Computed values

According to rVV10, SnSeTe (P-3m1) has an atomic volume of 29.3 Å³/atom.
According to revTPSS, boron carbide (Cm) (remark: in the model cell's axes, which needn't be the real crystal's) has an elastic stiffness constant C11 of 501 GPa, an elastic stiffness constant C12 of 106 GPa, an elastic stiffness constant C13 of 95.1 GPa, an elastic stiffness constant C33 of 558 GPa, an elastic stiffness constant C44 of 200 GPa and an elastic stiffness constant C66 of 187 GPa.
At the r²SCAN with HSE06 band edges level, Sn vacancy in LiNbO3-type ZnSnO3 (R3c) shows a no-phonon line energy for hole trapping by the defect in charge state 0 of 1.63 eV, a lattice relaxation energy for hole capture by the 0 charge state of 0.67 eV, a photoluminescence peak energy for radiative recombination of a valence-band hole with the defect in charge state 0 of 0.96 eV and a free-to-bound emission linewidth at 300 K (hole capture in charge state 0) of 0.46 eV.
At the r²SCAN level, Pd5In6 (C2/m) shows a density of electronic states g(E) within roughly 0.4 eV on either side of the Fermi level of 0.326 states/eV per atom.
According to r²SCAN, Hf2B2N (R-3m) has a shear elastic modulus of 214 GPa and an elastic modulus of 506 GPa.
At the r²SCAN level, BaSr2Ga2Si2 (Immm) shows a bare intraband plasma frequency ħω_p of 2.35 eV, a smallest principal Drude plasma energy ħω_p of 0.88 eV, a lowest plasmon frequency of 0.72 eV, an interband absorption onset energy of 0.63 eV, a transparency bandwidth above the plasmon resonance of 0.00 eV and a fraction of incident sunlight absorbed by an opaque specimen of 60 %.
At the r²SCAN level, TiFe4Al (F-43m) (remark: metallic, and in good metals electrons carry most of the heat) shows a bulk/shear modulus ratio of 1.69, a vl of 6.54 km/s, a sound velocity vT (shear mode) of 3.76 km/s, an average acoustic velocity of 4.18 km/s, a θ_Debye of 533 K and a minimum lattice thermal conductivity of 1.4 W/(m·K).
According to HSE06 with spin–orbit coupling, valence-band holes in MgCdTe2 (Cm) has a thermoelectric power at 900 K and a carrier density of 1e+18 cm⁻³ of 656 μV K⁻¹, a thermoelectric power at 900 K and a carrier density of 1e+19 cm⁻³ of 458 μV K⁻¹, a thermoelectric power at 900 K and a carrier density of 1e+20 cm⁻³ of 264 μV K⁻¹ and a thermoelectric power at 900 K and a carrier density of 1e+21 cm⁻³ of 101 μV K⁻¹.
According to r²SCAN, Zr4V2C3 (P31m) (on the lattice of Nb4V2C3) has a density of electronic states g(E) within roughly 0.2 eV on either side of the Fermi level of 0.676 states/eV per atom.
At the HSE06 with spin–orbit coupling level, electrons in Li2BeSiO4 (C2221) shows a thermoelectric power at 900 K and a carrier density of 1e+18 cm⁻³ of -565 μV K⁻¹, a thermoelectric power at 900 K and a carrier density of 1e+19 cm⁻³ of -368 μV K⁻¹ and a thermoelectric power at 900 K and a carrier density of 1e+20 cm⁻³ of -181 μV K⁻¹.
According to r²SCAN, PbSn2ZnSe4 (Cm) has an atomic volume of 28.6 Å³/atom.
According to HSE06 with spin–orbit coupling, holes in Ag2CuPTe4 (I-4) has a thermoelectric power at 600 K and a carrier density of 1e+18 cm⁻³ of 272 μV K⁻¹, a thermoelectric power at 600 K and a carrier density of 1e+19 cm⁻³ of 283 μV K⁻¹, a thermoelectric power at 600 K and a carrier density of 1e+20 cm⁻³ of 147 μV K⁻¹ and a thermoelectric power at 600 K and a carrier density of 1e+21 cm⁻³ of 69 μV K⁻¹.